DFT results

[r2SCAN, quasi-harmonic to first order] α-manganese(II) sulfide (space group Fm3̄m): r²SCAN orientation-averaged coefficient of linear thermal expansion at room temperature = 14.6 ×10⁻⁶ K⁻¹, r2SCAN average linear TEC in the range 300–1000 K = 15.3 ×10⁻⁶ K⁻¹, average Grüneisen parameter at room temperature (r2SCAN) = 1.61, r2SCAN thermal pressure coefficient at room temperature = 3.59 MPa/K
[r2SCAN, quasi-harmonic to first order] HfZr3Re6Zn2 (space group P3m1): r²SCAN orientation-averaged coefficient of linear thermal expansion at room temperature = 5.7 ×10⁻⁶ K⁻¹, r2SCAN average linear TEC in the range 300–1000 K = 6.0 ×10⁻⁶ K⁻¹, average Grüneisen parameter at room temperature (r2SCAN) = 1.62, r2SCAN thermal pressure coefficient at room temperature = 3.81 MPa/K